| compound | space group | lab value | functional | result |
|---|---|---|---|---|
| La6Sb5Te | C2/m, no. 12 | - | r2SCAN+rVV10 | energy above the ground-state hull 0.0 meV atom⁻¹; cohesive energy 5.10 eV/atom; density of states at the Fermi level 0.23 per eV per atom; unenhanced Sommerfeld coefficient γ 6.6 mJ/(mol K²); density ρ 6.27 g/cm³; ΔHf (incl. SOC) -1.612 eV/atom |
| Zr3InC2 | P63/mmc | - | r²SCAN | energy above the ground-state hull 0.0 meV atom⁻¹; cohesive energy 6.70 eV/atom; density of states at the Fermi level 0.25 per eV per atom; unenhanced Sommerfeld coefficient γ 3.54 mJ/(mol K²); density ρ 6.86 g/cm³ |
| La2PdCu3As4 | P-4m2 | - | r²SCAN | energy above the ground-state hull 35 meV atom⁻¹; cohesive energy 4.33 eV/atom; density of states at the Fermi level 0.28 per eV per atom; unenhanced Sommerfeld coefficient γ 6.6 mJ/(mol K²); density ρ 7.77 g/cm³ |
| Ta3Nb4 | I4/mmm | - | r²SCAN | energy above the ground-state hull 8 meV atom⁻¹; cohesive energy 7.08 eV/atom; density of states at the Fermi level 1.30 per eV per atom; unenhanced Sommerfeld coefficient γ 21.49 mJ/(mol K²); density ρ 12.03 g/cm³; ΔHf (incl. SOC) 0.000 eV/atom |
| Sn6Te5S | C2/m, no. 12 | - | r2SCAN+rVV10 | energy above the ground-state hull 37 meV atom⁻¹; cohesive energy 3.32 eV/atom; density of states at the Fermi level 0.006 per eV per atom; unenhanced Sommerfeld coefficient γ 0.16 mJ/(mol K²); density ρ 6.30 g/cm³; ΔHf (incl. SOC) -0.274 eV/atom |
| Ti6PdSb2 | P-62m, no. 189 | - | r²SCAN | energy above the ground-state hull 45 meV atom⁻¹; cohesive energy 4.62 eV/atom; density of states at the Fermi level 0.78 per eV per atom; unenhanced Sommerfeld coefficient γ 16.47 mJ/(mol K²); density ρ 6.52 g/cm³; ΔHf (incl. SOC) -0.473 eV/atom |
| V3NiRh4 | Pmma, no. 51 | - | r²SCAN | energy above the ground-state hull 35 meV atom⁻¹; cohesive energy 5.42 eV/atom; density of states at the Fermi level 0.74 per eV per atom; unenhanced Sommerfeld coefficient γ 13.84 mJ/(mol K²); density ρ 9.87 g/cm³ |
| Mg5Cu4Ag | P4/mmm | - | r²SCAN | energy above the ground-state hull 43 meV atom⁻¹; cohesive energy 2.79 eV/atom; density of states at the Fermi level 0.27 per eV per atom; unenhanced Sommerfeld coefficient γ 6.5 mJ/(mol K²); density ρ 5.10 g/cm³ |
| CuNi2Fe3(PO4)6 | R3, no. 146 | - | r2SCAN+U | energy above the ground-state hull 90 meV atom⁻¹; density of states at the Fermi level 0.38 per eV per atom; unenhanced Sommerfeld coefficient γ 32.0 mJ/(mol K²); density ρ 3.59 g/cm³ |
| NbNiPd6 | Fmmm, no. 69 | - | r²SCAN | energy above the ground-state hull 70 meV atom⁻¹; cohesive energy 4.69 eV/atom; density of states at the Fermi level 0.45 per eV per atom; unenhanced Sommerfeld coefficient γ 8.40 mJ/(mol K²); density ρ 11.22 g/cm³ |
| Hf6InSn | Pm-3, no. 200 | - | r²SCAN | energy above the ground-state hull 43 meV atom⁻¹; cohesive energy 5.67 eV/atom; density of states at the Fermi level 0.88 per eV per atom; unenhanced Sommerfeld coefficient γ 16.56 mJ/(mol K²); density ρ 12.52 g/cm³; ΔHf (incl. SOC) -0.194 eV/atom |
| La8Si5Bi | I-4, no. 82 | - | r²SCAN | energy above the ground-state hull 10 meV atom⁻¹; cohesive energy 4.90 eV/atom; density of states at the Fermi level 0.62 per eV per atom; unenhanced Sommerfeld coefficient γ 20.6 mJ/(mol K²); density ρ 5.77 g/cm³; ΔHf (incl. SOC) -0.818 eV/atom |
| Pt7Al | Fm-3m, no. 225 | - | r²SCAN | energy above the ground-state hull 27 meV atom⁻¹; cohesive energy 5.77 eV/atom; density of states at the Fermi level 1.16 per eV per atom; unenhanced Sommerfeld coefficient γ 21.84 mJ/(mol K²); density ρ 19.2 g/cm³; ΔHf (incl. SOC) -0.347 eV/atom |
| Y8RhGe3Te4 | R-3m, no. 166 | - | r2SCAN+rVV10 | energy above the ground-state hull 61 meV atom⁻¹; cohesive energy 5.26 eV/atom; density of states at the Fermi level 0.44 per eV per atom; unenhanced Sommerfeld coefficient γ 16.6 mJ/(mol K²); density ρ 5.92 g/cm³; ΔHf (incl. SOC) -1.330 eV/atom |
| La2Au5Si3 | Ibam | - | r²SCAN | energy above the ground-state hull 4 meV atom⁻¹; cohesive energy 4.58 eV/atom; density of states at the Fermi level 0.42 per eV per atom; unenhanced Sommerfeld coefficient γ 9.9 mJ/(mol K²); density ρ 11.01 g/cm³; ΔHf (incl. SOC) -0.714 eV/atom |
| Zr2Ru | P4/mmm, no. 123 | - | r²SCAN | energy above the ground-state hull 22 meV atom⁻¹; cohesive energy 6.35 eV/atom; density of states at the Fermi level 0.57 per eV per atom; unenhanced Sommerfeld coefficient γ 4.05 mJ/(mol K²); density ρ 8.20 g/cm³ |
| Y2Ir3ZnSi4 | P-4m2 | - | r²SCAN | energy above the ground-state hull 64 meV atom⁻¹; cohesive energy 5.93 eV/atom; density of states at the Fermi level 0.45 per eV per atom; unenhanced Sommerfeld coefficient γ 10.5 mJ/(mol K²); density ρ 9.24 g/cm³; ΔHf (incl. SOC) -0.949 eV/atom |
| MnPd2Pt5 | I4/mmm, no. 139 | - | r²SCAN | energy above the ground-state hull 0.0 meV atom⁻¹; cohesive energy 5.27 eV/atom; density of states at the Fermi level 0.87 per eV per atom; unenhanced Sommerfeld coefficient γ 16.48 mJ/(mol K²); density ρ 17.17 g/cm³; ΔHf (incl. SOC) -0.276 eV/atom |
| Sc2Zn3Sn | Fmmm | - | r²SCAN | energy above the ground-state hull 12 meV atom⁻¹; cohesive energy 3.08 eV/atom; density of states at the Fermi level 0.53 per eV per atom; unenhanced Sommerfeld coefficient γ 7.44 mJ/(mol K²); density ρ 6.05 g/cm³; ΔHf (incl. SOC) -0.461 eV/atom |
| La6RuZn5 | Immm, no. 71 | - | r²SCAN | energy above the ground-state hull 30 meV atom⁻¹; cohesive energy 3.42 eV/atom; density of states at the Fermi level 0.75 per eV per atom; unenhanced Sommerfeld coefficient γ 21.1 mJ/(mol K²); density ρ 6.80 g/cm³ |
| LaSc5Al4 | P4/mmm, no. 123 | - | r²SCAN | energy above the ground-state hull 48 meV atom⁻¹; cohesive energy 4.21 eV/atom; density of states at the Fermi level 0.50 per eV per atom; unenhanced Sommerfeld coefficient γ 11.7 mJ/(mol K²); density ρ 3.65 g/cm³ |
| BaCoSb2 | Cmcm, no. 63 | - | r2SCAN+rVV10 | energy above the ground-state hull 110 meV atom⁻¹; cohesive energy 3.78 eV/atom; density of states at the Fermi level 0.49 per eV per atom; unenhanced Sommerfeld coefficient γ 4.60 mJ/(mol K²); density ρ 7.02 g/cm³; ΔHf (incl. SOC) -0.578 eV/atom |
| Y4HfCo5 | P4/mmm, no. 123 | - | r²SCAN | energy above the ground-state hull 30 meV atom⁻¹; cohesive energy 4.79 eV/atom; density of states at the Fermi level 0.41 per eV per atom; unenhanced Sommerfeld coefficient γ 9.8 mJ/(mol K²); density ρ 7.41 g/cm³; ΔHf (incl. SOC) -0.149 eV/atom |
| Sr3Rh7Ga2 | R-3m, no. 166 | - | r²SCAN | energy above the ground-state hull 0.0 meV atom⁻¹; cohesive energy 4.60 eV/atom; density of states at the Fermi level 0.35 per eV per atom; unenhanced Sommerfeld coefficient γ 10.1 mJ/(mol K²); density ρ 8.53 g/cm³ |
| CaCu5-type GdFe5 | - | - | r²SCAN | energy above the ground-state hull 4 meV atom⁻¹; cohesive energy 4.55 eV/atom; density of states at the Fermi level 0.72 per eV per atom; unenhanced Sommerfeld coefficient γ 10.20 mJ/(mol K²); density ρ 7.98 g/cm³ |
| Ba8As2P3 | Cmmm, no. 65 | - | r2SCAN+rVV10 | energy above the ground-state hull 45 meV atom⁻¹; cohesive energy 3.87 eV/atom; density of states at the Fermi level 0.19 per eV per atom; unenhanced Sommerfeld coefficient γ 5.9 mJ/(mol K²); density ρ 4.65 g/cm³ |
| ZrPd5Zn | P4/mmm, no. 123 | - | r²SCAN | energy above the ground-state hull 83 meV atom⁻¹; cohesive energy 4.56 eV/atom; density of states at the Fermi level 0.36 per eV per atom; unenhanced Sommerfeld coefficient γ 5.88 mJ/(mol K²); density ρ 10.12 g/cm³ |
| NiRhPd | I4mm, no. 107 | - | r²SCAN | energy above the ground-state hull 38 meV atom⁻¹; cohesive energy 4.70 eV/atom; density of states at the Fermi level 0.90 per eV per atom; unenhanced Sommerfeld coefficient γ 6.39 mJ/(mol K²); density ρ 11.16 g/cm³ |
| Y3Si4 | Cmcm, no. 63 | - | r²SCAN | energy above the ground-state hull 43 meV atom⁻¹; cohesive energy 5.19 eV/atom; density of states at the Fermi level 0.29 per eV per atom; unenhanced Sommerfeld coefficient γ 4.83 mJ/(mol K²); density ρ 4.37 g/cm³ |
| zeta-dimanganese nitride (Mn2N) | Pbcn, no. 60 | Mn2N (phase not stated): density 6.572 g/cm³ (X-ray density) | r²SCAN | energy above the ground-state hull 38 meV atom⁻¹; cohesive energy 4.20 eV/atom; density of states at the Fermi level 0.35 per eV per atom; unenhanced Sommerfeld coefficient γ 2.46 mJ/(mol K²); density ρ 6.18 g/cm³ |
| Y2AgS | Cmcm, no. 63 | - | r²SCAN | energy above the ground-state hull 4 meV atom⁻¹; cohesive energy 4.81 eV/atom; density of states at the Fermi level 0.50 per eV per atom; unenhanced Sommerfeld coefficient γ 4.68 mJ/(mol K²); density ρ 5.72 g/cm³ |
| Sc2Mg3Al2 | Cmmm, no. 65 | - | r²SCAN | energy above the ground-state hull 27 meV atom⁻¹; cohesive energy 3.16 eV/atom; density of states at the Fermi level 0.47 per eV per atom; unenhanced Sommerfeld coefficient γ 7.70 mJ/(mol K²); density ρ 2.44 g/cm³ |